DFT results

Compound & Method & Remark & Result \\
\hline
arsenene monolayer in contact with Bi(01$\bar{1}$2) & r2SCAN+rVV10 & - & unrelaxed work of separation 0.338 J/m²; spacing 3.352 Å; work function of the contact 4.145 eV; change of vacuum level on adding the sheet 0.156 eV \\
SnSe monolayer in contact with Mo(110) & r2SCAN+rVV10 & the sheet didn't stay whole & unrelaxed work of separation 3.467 J/m²; work function of the contact 4.689 eV; change of vacuum level on adding the sheet -0.213 eV \\
monolayer MoSi2N4 on TiS2 & r2SCAN+rVV10 & - & unrelaxed work of separation 0.300 J/m²; spacing 3.265 Å; work function of the contact 5.922 eV; change of vacuum level on adding the sheet -0.494 eV \\
SnO monolayer in contact with Ti$_{2}$CCl$_{2}$ & r2SCAN+rVV10 & - & unrelaxed work of separation 0.182 J/m²; spacing 3.773 Å; work function of the contact 4.788 eV; change of vacuum level on adding the sheet 0.032 eV \\